| Crystal | Symmetry | Method | Result |
|---|---|---|---|
| YMgZnAl | F-43m | r2SCAN meta-GGA | energy above the ground-state hull 108 meV per atom; cohesion energy 3.01 eV per atom; N(EF) 0.23 per eV per atom; γ_band 2.16 mJ/(mol K²); ρ 4.19 g/cm^3 |
| Y2AuZn3Ga4 | P-4m2 | r2SCAN meta-GGA | energy above the ground-state hull 27 meV per atom; cohesion energy 3.28 eV per atom; N(EF) 0.30 per eV per atom; γ_band 7.0 mJ/(mol K²); ρ 7.72 g/cm^3; formation energy with SOC -0.545 eV per atom |
| CaCoRuB₂ | I4̄m2 | r2SCAN meta-GGA | energy above the ground-state hull 18 meV per atom; cohesion energy 5.46 eV per atom; N(EF) 0.53 per eV per atom; γ_band 6.30 mJ/(mol K²); ρ 5.25 g/cm^3 |
| Ba₆Pd₃Ag | P2₁/m | r2SCAN meta-GGA | energy above the ground-state hull 30 meV per atom; cohesion energy 3.15 eV per atom; N(EF) 0.65 per eV per atom; γ_band 15.4 mJ/(mol K²); ρ 5.27 g/cm^3 |
| Hf₂PdGe₂ | C2/m | r2SCAN meta-GGA | energy above the ground-state hull 69 meV per atom; cohesion energy 5.64 eV per atom; N(EF) 0.44 per eV per atom; γ_band 5.15 mJ/(mol K²); ρ 11.56 g/cm^3; formation energy with SOC -0.721 eV per atom |
| HfCd₂In | P4/mmm | r2SCAN meta-GGA | energy above the ground-state hull 0.0 meV per atom; cohesion energy 2.87 eV per atom; N(EF) 0.31 per eV per atom; γ_band 2.96 mJ/(mol K²); ρ 10.29 g/cm^3; formation energy with SOC -0.143 eV per atom |
| BaAg3 | R-3m | r2SCAN meta-GGA | energy above the ground-state hull 28 meV per atom; cohesion energy 2.86 eV per atom; N(EF) 0.35 per eV per atom; γ_band 3.24 mJ/(mol K²); ρ 6.99 g/cm^3 |
| TaPd₅ | Cmmm | r2SCAN meta-GGA | energy above the ground-state hull 0.0 meV per atom; cohesion energy 5.14 eV per atom; N(EF) 0.47 per eV per atom; γ_band 6.72 mJ/(mol K²); ρ 13.01 g/cm^3; formation energy with SOC -0.400 eV per atom |
| Y3Rh2PdSn3 | P-62m | r2SCAN meta-GGA | energy above the ground-state hull 22 meV per atom; cohesion energy 5.08 eV per atom; N(EF) 0.39 per eV per atom; γ_band 8.19 mJ/(mol K²); ρ 8.15 g/cm^3; formation energy with SOC -0.950 eV per atom |
| Sr₃Au₉Sn₂ | Immm | r2SCAN meta-GGA | energy above the ground-state hull 30 meV per atom; cohesion energy 3.61 eV per atom; N(EF) 0.29 per eV per atom; γ_band 9.7 mJ/(mol K²); ρ 11.68 g/cm^3; formation energy with SOC -0.555 eV per atom |
| Fe₆CN | R3̄ | r2SCAN meta-GGA | energy above the ground-state hull 150 meV per atom; cohesion energy 4.96 eV per atom; N(EF) 0.68 per eV per atom; γ_band 12.80 mJ/(mol K²); ρ 7.34 g/cm^3 |
| LaScMgGe₂ | I4̄m2 | r2SCAN meta-GGA | energy above the ground-state hull 39 meV per atom; cohesion energy 4.27 eV per atom; N(EF) 0.29 per eV per atom; γ_band 3.40 mJ/(mol K²); ρ 5.13 g/cm^3 |
| K₆SnF₁₂ | R3̄ | r2SCAN meta-GGA | energy above the ground-state hull 54 meV per atom; cohesion energy 3.62 eV per atom; N(EF) 0.68 per eV per atom; γ_band 30.6 mJ/(mol K²); ρ 2.65 g/cm^3; formation energy with SOC -2.624 eV per atom |
| ScTaSn | P4/nmm | r2SCAN meta-GGA | energy above the ground-state hull 55 meV per atom; cohesion energy 5.51 eV per atom; N(EF) 0.63 per eV per atom; γ_band 4.47 mJ/(mol K²); ρ 8.86 g/cm^3; formation energy with SOC -0.425 eV per atom |
| Nb₂CrFe₃ | P6₃/mmc | r2SCAN meta-GGA | energy above the ground-state hull 46 meV per atom; cohesion energy 5.04 eV per atom; N(EF) 0.70 per eV per atom; γ_band 9.90 mJ/(mol K²); ρ 8.21 g/cm^3 |
| Sr₃Cu₄Sn₄ | Immm | r2SCAN meta-GGA | energy above the ground-state hull 46 meV per atom; cohesion energy 3.50 eV per atom; N(EF) 0.39 per eV per atom; γ_band 10.2 mJ/(mol K²); ρ 6.05 g/cm^3; formation energy with SOC -0.414 eV per atom |
| YMn₆AlGe₅ | P6̄m2 | r2SCAN meta-GGA | energy above the ground-state hull 49 meV per atom; cohesion energy 3.87 eV per atom; N(EF) 0.48 per eV per atom; γ_band 14.7 mJ/(mol K²); ρ 6.80 g/cm^3 |
| La₄RuSb | P2₁/m | r2SCAN meta-GGA | energy above the ground-state hull 83 meV per atom; cohesion energy 4.74 eV per atom; N(EF) 0.78 per eV per atom; γ_band 10.98 mJ/(mol K²); ρ 6.71 g/cm^3; formation energy with SOC -0.643 eV per atom |
| Zr₅NbPd₄ | P4/mmm | r2SCAN meta-GGA | energy above the ground-state hull 89 meV per atom; cohesion energy 5.60 eV per atom; N(EF) 0.96 per eV per atom; γ_band 22.7 mJ/(mol K²); ρ 8.55 g/cm^3 |
| SrRh₂Cu₃ | Cmcm | r2SCAN meta-GGA | energy above the ground-state hull 72 meV per atom; cohesion energy 4.14 eV per atom; N(EF) 0.48 per eV per atom; γ_band 6.78 mJ/(mol K²); ρ 7.68 g/cm^3 |
| Mo3Co3N | Fd-3m | r2SCAN meta-GGA | energy above the ground-state hull 12 meV per atom; cohesion energy 5.27 eV per atom; N(EF) 0.64 per eV per atom; γ_band 10.64 mJ/(mol K²); ρ 9.52 g/cm^3 |
| Sc₂Ti₂SbAs | I4mm | r2SCAN meta-GGA | energy above the ground-state hull 33 meV per atom; cohesion energy 4.74 eV per atom; N(EF) 0.56 per eV per atom; γ_band 7.86 mJ/(mol K²); ρ 5.43 g/cm^3; formation energy with SOC -0.935 eV per atom |
| SrPt₂Ga₄ | Pnma | r2SCAN meta-GGA | energy above the ground-state hull 50 meV per atom; cohesion energy 4.23 eV per atom; N(EF) 0.37 per eV per atom; γ_band 6.16 mJ/(mol K²); ρ 9.82 g/cm^3; formation energy with SOC -0.716 eV per atom |
| InZrSeS | R3m | r2SCAN meta-GGA | energy above the ground-state hull 80 meV per atom; cohesion energy 4.60 eV per atom; N(EF) 0.51 per eV per atom; γ_band 4.80 mJ/(mol K²); ρ 5.33 g/cm^3 |
| ZnGe₂As₃ | Cc | r2SCAN meta-GGA | energy above the ground-state hull 123 meV per atom; cohesion energy 3.02 eV per atom; N(EF) 0.33 per eV per atom; γ_band 4.62 mJ/(mol K²); ρ 5.13 g/cm^3 |
| W5O11(PO4)2 | P21/c | r2SCAN+U | energy above the ground-state hull 0.0 meV per atom; N(EF) 0.06 per eV per atom; γ_band 3.4 mJ/(mol K²); ρ 5.95 g/cm^3; DOS at EF with SOC 0.06 per eV per atom |
| Fe₂Co₅Ge | Pbam | r2SCAN meta-GGA | energy above the ground-state hull 97 meV per atom; cohesion energy 4.67 eV per atom; N(EF) 0.57 per eV per atom; γ_band 10.72 mJ/(mol K²); ρ 8.74 g/cm^3 |
| Ba2Zn5Ga3 | P-4m2 | r2SCAN meta-GGA | energy above the ground-state hull 59 meV per atom; cohesion energy 2.32 eV per atom; N(EF) 0.54 per eV per atom; γ_band 12.6 mJ/(mol K²); ρ 6.15 g/cm^3 |
| Eu₂O₂(CN₂) | P3̄m1 | r2SCAN meta-GGA | energy above the ground-state hull 0.0 meV per atom; cohesion energy 5.78 eV per atom; N(EF) 0.24 per eV per atom; γ_band 3.99 mJ/(mol K²); ρ 6.05 g/cm^3 |
| AgAsSe₂ | P4mm | r2SCAN meta-GGA | energy above the ground-state hull 43 meV per atom; cohesion energy 2.81 eV per atom; N(EF) 0.04 per eV per atom; γ_band 0.36 mJ/(mol K²); ρ 6.25 g/cm^3 |
| BaCaPt4 | F-43m | r2SCAN meta-GGA | energy above the ground-state hull 50 meV per atom; cohesion energy 5.37 eV per atom; N(EF) 0.75 per eV per atom; γ_band 10.56 mJ/(mol K²); ρ 13.24 g/cm^3; formation energy with SOC -0.858 eV per atom |
| ThScCBi | P4/nmm | r2SCAN meta-GGA | energy above the ground-state hull 40 meV per atom; cohesion energy 5.65 eV per atom; N(EF) 0.25 per eV per atom; γ_band 2.40 mJ/(mol K²); ρ 8.53 g/cm^3; formation energy with SOC -0.677 eV per atom |